orthorhombic PdGeTe in Pca21 by r²SCAN -> reflectance (λ = 450 nm) 58 %, reflectance (λ = 550 nm) 58 %, reflectance (λ = 633 nm) 59 %, reflectance (λ = 650 nm) 59 %
orthorhombic Y3Al2Sn2 intermetallic in Immm by r²SCAN -> reflectance (λ = 450 nm) 46 %, reflectance (λ = 550 nm) 52 %, reflectance (λ = 633 nm) 50 %, reflectance (λ = 650 nm) 49 %
triclinic Mg7Ga2Al2 intermetallic in P-1 by r²SCAN -> reflectance (λ = 450 nm) 80 %, reflectance (λ = 550 nm) 78 %, reflectance (λ = 633 nm) 77 %, reflectance (λ = 650 nm) 77 %
orthorhombic Cu5Ge (copper germanide) in Cmmm by r²SCAN -> reflectance (λ = 450 nm) 54 %, reflectance (λ = 550 nm) 62 %, reflectance (λ = 633 nm) 76 %, reflectance (λ = 650 nm) 77 %
Sc4Co3Au in P4/mmm by r²SCAN -> reflectance (λ = 450 nm) 48 %, reflectance (λ = 550 nm) 42 %, reflectance (λ = 633 nm) 42 %, reflectance (λ = 650 nm) 42 %
monoclinic LaPt3Au9 intermetallic in C2/m by r²SCAN -> reflectance (λ = 450 nm) 54 %, reflectance (λ = 550 nm) 55 %, reflectance (λ = 633 nm) 57 %, reflectance (λ = 650 nm) 57 %
monoclinic Y3Cu2Ge4 (yttrium copper germanide) in C2/m by r²SCAN -> reflectance (λ = 450 nm) 43 %, reflectance (λ = 550 nm) 48 %, reflectance (λ = 633 nm) 51 %, reflectance (λ = 650 nm) 50 %
tetragonal LaAg6Ga2 intermetallic in P4/mmm by r²SCAN -> reflectance (λ = 450 nm) 64 %, reflectance (λ = 550 nm) 66 %, reflectance (λ = 633 nm) 69 %, reflectance (λ = 650 nm) 70 %